DFT results

| Crystal | Space group | Theory | Result |
|---|---|---|---|
| Pa3Co3Sb4 | I-43d | DFT (r2SCAN) | volume of the conventional unit cell 809.6 Å³; number of formula units Z 4 |
| BaIrIn4 | Pmma, No. 51 | PET-OMat-S (machine-learned potential) | volume of the conventional unit cell (Z = 2) 314.2 Å³ |
| TaSbO5 | Cmcm | DFT (PBE) | volume of the conventional unit cell (28 atoms) 394.9 Å³ |
| Cu5Te2Se2 | C2/m, No. 12 | DFT (r2SCAN) | volume of the conventional unit cell 365.8 Å³; number of formula units Z 2 |